Computed values

compound	symmetry	case	method	remark	result
a-Hf0.49Al0.29Zr0.22O0.833N0.681	-	-	r2SCAN+rVV10	a learned potential made the glass	ρ 7.34 g/cm³
rock salt YN	-	Hf_Y	r2SCAN with HSE06 band edges	further charges may be stable; Its formation energy is below zero at every Fermi level, so either the crystal takes up this defect in bulk, or a competing phase that would limit it isn't listed	transition level ε(+1/0) measured from the VBM 1.10 eV; transition level ε(+1/0) measured down from the CBM 0.00 eV
BaAgNpSe3	Cmcm, orthorhombic	-	r2SCAN+rVV10	-	E_above_hull 0.0 meV atom⁻¹; cohesive energy per atom 4.74 eV atom⁻¹; mass density 7.19 g/cm³; ΔHf (incl. SOC) -1.637 eV atom⁻¹
Pb4MnSe2Te3	I4mm, tetragonal	-2.4% biaxial strain in the (001) plane	r2SCAN	not the ground state	highest spin moment of any atom 4.586 μB; E(ε) − E(0) 14.32 meV atom⁻¹; avg. in-plane stress (+ = tension) -3.237 GPa